First-principles data

Formula; Symmetry; Theory; Bandgap pressure coefficient αP [meV/GPa]; Calculated band-gap deformation potential dE_g/d ln V [eV]; Calculated rate of change of the minimum vertical gap with the natural logarithm of volume [eV]; Bulk modulus B [GPa]
RbKSb2S4; C2; r2SCAN+rVV10; -86.9; 1.44; 2.10; 16.6